r2SCAN predicts that V12Ga3As (No. 47) has a convex hull distance ΔE_hull of 37 meV atom⁻¹, an atomization energy per atom of 4.52 eV/atom, a density of states at the Fermi level of 1.24 per eV per atom, a Sommerfeld constant without mass enhancement of 46.9 mJ/(mol K²) and a mass density of 6.91 g/cc.

PET-OMAD-S (machine-learned potential) gives zinc-blende SiGe (No. 216) (at p = 3 GPa) an average linear CTE at room temperature of 2.614 ppm/K, an overall Grueneisen parameter (T = 300 K) of 0.408, an isobaric heat capacity at room temperature of 42.78 J/(mol K) and a 298.15 K entropy of 51.46 J/(mol K).

PET-OMat, harmonic, on a structure that the potential relaxed and DFT didn't predicts that MnGeS3 (C2221) has an upper-to-lower edge frequency ratio of the lowest phonon band gap (machine-learning potential, 1 if no gap) of 1.09, a zero-point energy from a machine-learned potential of 39.2 meV atom⁻¹ and a vibrational entropy at 298 K from a machine-learning potential of 152.5 J/(mol K).

r2SCAN predicts that BaMgZn2Si2 (No. 164) has a convex hull distance ΔE_hull of 52 meV atom⁻¹, an atomization energy per atom of 2.96 eV/atom, a density of states at the Fermi level of 0.17 per eV per atom, a Sommerfeld constant without mass enhancement of 2.34 mJ/(mol K²) and a mass density of 4.53 g/cc.

r2SCAN+rVV10 predicts that amorphous Hf61Nb34Si5 oxide (remark: a learned potential made the glass) has a S_vib(300 K) of 2.37 k_B per atom and a ZPE of 71.3 meV atom⁻¹.

PBEsol gives Pt2MgGa (P4/mmm) a lowest optical phonon frequency at Γ (imaginary shown as negative) of 65.29 cm⁻¹, an average linear CTE at room temperature of 12.22 ppm/K, an overall Grueneisen parameter (T = 300 K) of 2.234, an isobaric heat capacity at room temperature of 97.36 J/(mol K) and a 298.15 K entropy of 144.88 J/(mol K).

PET-OMAD-S (machine-learned potential) gives InGaSe2 (No. 31) a lowest optical phonon frequency at Γ (imaginary shown as negative) of 39.30 cm⁻¹, an average linear CTE at room temperature of 5.193 ppm/K, an overall Grueneisen parameter (T = 300 K) of 0.180, an isobaric heat capacity at room temperature of 95.80 J/(mol K) and a 298.15 K entropy of 160.00 J/(mol K).

r2SCAN gives PtPb4 a volume change vs. the unreacted elements of -1.29 %, an energy of formation ΔE_f of -80.5 kJ/mol, an energy relative to the lowest-energy decomposition products of -21.5 kJ/mol, a Young modulus of 40.8 GPa, a bulk modulus B of 51 GPa and a polycrystalline shear modulus of 15 GPa.

r2SCAN+rVV10 gives EuCdBi2 (I4/mmm) a convex hull distance ΔE_hull of 0.0 meV atom⁻¹, an atomization energy per atom of 2.81 eV/atom, a density of states at the Fermi level of 0.42 per eV per atom, a Sommerfeld constant without mass enhancement of 3.92 mJ/(mol K²), a mass density of 9.71 g/cc and a ΔH_f (incl. SOC) of -0.590 eV/atom.

r2SCAN predicts that TiFe2Pd9 (No. 123) has a convex hull distance ΔE_hull of 7 meV atom⁻¹, an atomization energy per atom of 4.57 eV/atom, a density of states at the Fermi level of 0.41 per eV per atom, a Sommerfeld constant without mass enhancement of 11.6 mJ/(mol K²) and a mass density of 10.64 g/cc.

r2SCAN+rVV10 predicts that HfTiCBr2 (No. 156) has a convex hull distance ΔE_hull of 6 meV atom⁻¹, an atomization energy per atom of 5.79 eV/atom, a density of states at the Fermi level of 0.19 per eV per atom, a Sommerfeld constant without mass enhancement of 2.30 mJ/(mol K²), a mass density of 7.22 g/cc and a ΔH_f (incl. SOC) of -1.328 eV/atom.

r2SCAN+rVV10 predicts that Zr0.36Hf0.26Nb0.23Sr0.15O1.965 glass (remark: a learned potential made the glass) has a S_vib(300 K) of 2.43 k_B per atom and a ZPE of 67.2 meV atom⁻¹.

a learned potential, quasi-harmonic to first order, at constant pressure, without any electrons' part, on a structure that the potential relaxed and DFT didn't gives LiLa2SbO6 (P21/c) a heat capacity at constant pressure at 300 K by a learned potential of 199 J/(mol K).

r2SCAN+rVV10 gives Na2CeInTe4 (No. 10) a convex hull distance ΔE_hull of 50 meV atom⁻¹, an atomization energy per atom of 3.51 eV/atom, a density of states at the Fermi level of 0.42 per eV per atom, a Sommerfeld constant without mass enhancement of 8.00 mJ/(mol K²), a mass density of 5.32 g/cc and a ΔH_f (incl. SOC) of -1.078 eV/atom.

r2SCAN+rVV10 gives LaY2ScAs4 (No. 10) a convex hull distance ΔE_hull of 62 meV atom⁻¹, an atomization energy per atom of 5.39 eV/atom, a density of states at the Fermi level of 0.08 per eV per atom, a Sommerfeld constant without mass enhancement of 1.52 mJ/(mol K²) and a mass density of 5.55 g/cc.

r2SCAN, harmonic, at constant volume predicts that Y7ScV8O32 (No. 82) has an isochoric heat capacity at 298 K from r2SCAN harmonic lattice dynamics of 883 J/(mol K).